According to hybrid DFT (HSE06), a configurationally random alloy of InxGa1−xAs (x = 0.889) (space group F-43m) has a calculated band-gap energy (incl. SOC) of 0.39 eV and a calculated E_g bowing factor of 0.48 eV.
At the hybrid DFT (HSE06) level, a configurationally random alloy of ZnxMg1−xGeAs2 (x = 0.75) (space group I-42d) shows a calculated band-gap energy (incl. SOC) of 1.03 eV and a calculated E_g bowing factor of 0.32 eV.
According to DFT (r2SCAN), Am4Cm6O19 (space group Cm) has a calculated band-gap energy (incl. SOC) of 0.00 eV.
At the DFT (r2SCAN) level, Ca3 Cu2 Mn2 Sb4 (space group P-3m1) shows a calculated band-gap energy (incl. SOC) of 0.00 eV.